Computed values

We ran r2SCAN on FrRbHgF₄ (space group I4mm) and found that its volume of the conventional unit cell is 306.9 Å³, its number of formula units Z is 2 and its volume per atom is 21.92 Å³. When Zr₁₈FeCo₄Si₄ (space group Pm) is calculated with PBE, the cell volume V is 514.9 Å³ and the number of formula units Z is 1. When InGa5As2P4 (space group P1) is calculated with GFN1-xTB (tight binding), the conventional cell volume (12 atoms) is 278.4 Å³. We ran LDA on Pb₂Cd₃SnS₆ (space group P3m1) and found that its volume of the conventional unit cell is 257.3 Å³, its number of atoms in the cell is 12 and its volume per atom is 21.44 Å³. We ran PBEsol on zinc-blende AlAs (space group F4̄3m) and found that its unit cell volume is 183.4 Å³ and its number of formula units Z is 4. We ran r2SCAN on Ca2Cd15Al2Si6O32 (space group P-1) and found that its cell volume is 757.0 Å³ and its number of atoms in the cell is 57. We ran PBE on AlCu (space group C2/m) and found that its volume of the conventional unit cell is 219.6 Å³ and its number of atoms in the cell is 16. We ran r2SCAN on Ba₃Mo₄O₁₃ (space group I4/mmm) and found that its unit-cell volume (Z = 2) is 537.2 Å³ and its volume per atom is 13.43 Å³.